BaSrI2Cl2 (#160); rev-vdW-DF2; cell volume (hexagonal axes) 696.1 Å³; number of formula units Z 3
hexagonal YbCu5; r²SCAN; volume of the conventional unit cell (Z = 1) 86.82 Å³
CoIrSi2 (#4); PET-OMat-S (machine-learned potential); volume of the unit cell (8 atoms) 98.52 Å³
Ti4N (#221); HISS; volume of the conventional unit cell (5 atoms) 70.70 Å³